Compound & Space group & Method & Result \\
\hline
Na2PuSnTe4 & P2/m & r2SCAN+rVV10 & first-neighbor distance r(Sn–Te) 3.08 Å; first-neighbor distance r(Pu–Te) 3.12 Å; first-neighbor distance r(Na–Te) 3.20 Å \\
rhombohedral Ca₂Pd₃Ag & R3̄m & r2SCAN & first-neighbor distance r(Pd–Ag) 2.72 Å; first-neighbor distance r(Ca–Pd) 3.20 Å \\
tetragonal Gd₃Cu₂CmO₈ & P4mm & r2SCAN+U & first-neighbor distance r(Cu–O) 1.95 Å; first-neighbor distance r(Gd–O) 2.28 Å; d_NN(Cm–O) 2.31 Å \\
CsTlZnF6 & Imma & r2SCAN & first-neighbor distance r(Zn–F) 1.94 Å; first-neighbor distance r(Tl–F) 2.15 Å; first-neighbor distance r(Cs–F) 3.14 Å \\
triclinic Ni₄CuZn₇ & P1̄ & r2SCAN & first-neighbor distance r(Ni–Zn) 2.47 Å; first-neighbor distance r(Cu–Zn) 2.53 Å \\
orthorhombic Ti₂B₃ & Cmcm & r2SCAN & shortest B–B bond length 1.75 Å; first-neighbor distance r(Ti–B) 2.33 Å \\
monoclinic Sc₁₂C₅O & C2/m & r2SCAN & first-neighbor distance r(Sc–C) 2.27 Å; first-neighbor distance r(Sc–O) 2.29 Å \\
cubic PdBiSb & F4̄3m & r2SCAN+rVV10 & first-neighbor distance r(Pd–Bi) 2.89 Å; first-neighbor distance r(Pd–Sb) 2.89 Å \\
monoclinic C₉H₇NOS₂ & P2₁/c & r2SCAN+rVV10 & first-neighbor distance r(C–H) 1.08 Å; first-neighbor distance r(C–O) 1.21 Å; first-neighbor distance r(C–N) 1.38 Å; shortest C–C bond length 1.39 Å; first-neighbor distance r(C–S) 1.64 Å \\
Ca3Cu2O4Cl2 & I4/mmm & r2SCAN+U & first-neighbor distance r(Cu–O) 1.93 Å; first-neighbor distance r(Ca–O) 2.46 Å; first-neighbor distance r(Cu–Cl) 2.76 Å \\
rhombohedral Hf₂Zr₂C₃O & R3̄m & r2SCAN & first-neighbor distance r(Zr–C) 2.25 Å; first-neighbor distance r(Hf–C) 2.30 Å; first-neighbor distance r(Zr–O) 2.39 Å \\
KTa2Te4 & C2/m & r2SCAN+rVV10 & first-neighbor distance r(Ta–Te) 2.79 Å; first-neighbor distance r(K–Te) 3.45 Å \\
tetragonal La₈RhGe₅ & I4̄ & r2SCAN & first-neighbor distance r(La–Rh) 2.89 Å; first-neighbor distance r(La–Ge) 3.05 Å \\
monoclinic InTe & C2/m & r2SCAN+rVV10 & shortest In–In bond length 2.83 Å; first-neighbor distance r(In–Te) 2.89 Å \\
orthorhombic SrDy₂S₄ & Pnma & r2SCAN & first-neighbor distance r(Dy–S) 2.68 Å; first-neighbor distance r(Sr–S) 3.09 Å \\
ABW-type LiZnPO₄·H₂O & - & r2SCAN & first-neighbor distance r(H–O) 0.97 Å; first-neighbor distance r(P–O) 1.54 Å; first-neighbor distance r(Li–O) 1.92 Å; first-neighbor distance r(Zn–O) 1.92 Å \\
monoclinic Rb₃CeU₂Se₆ & C2/m & r2SCAN+rVV10 & first-neighbor distance r(U–Se) 2.97 Å; first-neighbor distance r(Ce–Se) 3.00 Å; first-neighbor distance r(Rb–Se) 3.43 Å \\
GdScSi & I4/mmm & r2SCAN & first-neighbor distance r(Sc–Si) 2.87 Å; first-neighbor distance r(Gd–Si) 3.08 Å \\
monoclinic Ni₆Pt₂Ge & C2/m & r2SCAN & first-neighbor distance r(Ni–Ge) 2.43 Å; shortest Ni–Ni bond length 2.44 Å; first-neighbor distance r(Ni–Pt) 2.55 Å \\
trigonal SmInSnBr₆ & P312 & r2SCAN+rVV10 & first-neighbor distance r(Sm–Br) 2.86 Å; first-neighbor distance r(Sn–Br) 2.96 Å; first-neighbor distance r(In–Br) 3.24 Å \\
tetragonal K₃PdCl₅ & P4/mbm & r2SCAN+rVV10 & first-neighbor distance r(Pd–Cl) 2.30 Å; first-neighbor distance r(K–Cl) 3.05 Å \\
tetragonal Cs₂KMg₂I₇ & I4/mmm & r2SCAN+rVV10 & first-neighbor distance r(Mg–I) 2.86 Å; first-neighbor distance r(Cs–I) 3.81 Å; first-neighbor distance r(K–I) 3.99 Å \\
Mg2Au3Al5 & Cmc21 & r2SCAN & first-neighbor distance r(Au–Al) 2.54 Å; first-neighbor distance r(Mg–Au) 2.72 Å \\
orthorhombic Ba₅PdAu₂O & Cmc2₁ & r2SCAN & first-neighbor distance r(Ba–O) 2.40 Å; first-neighbor distance r(Ba–Pd) 3.11 Å; first-neighbor distance r(Ba–Au) 3.37 Å \\